Cs2TeCl4IBr in No. 107 by mBEEF → reciprocal of the direction-averaged inverse hole effective mass 1.619 m_e
InRhHf4 in No. 123, +1.2% (001) biaxial strain by DFT-r2SCAN → lowest zone-centre optic mode frequency (negative when imaginary) 55.23 1/cm
Ti5GeSb3 in No. 193 by DFT-r2SCAN → per-atom electron population of the occupied Sb(5s) states 1.5, occupied Sb 5s band center relative to the Fermi level -10.68 eV, per-atom electron population of the occupied Sb(5p) states 3.7, occupied Sb 5p band center relative to the Fermi level -4.19 eV
CoO in R-3m by r2SCAN+U → largest sphere-integrated spin magnetic moment 2.59 Bohr magnetons; vs lab value: CoO (Fm-3m): ordered moment = 3.8 μB (for Co, bulk)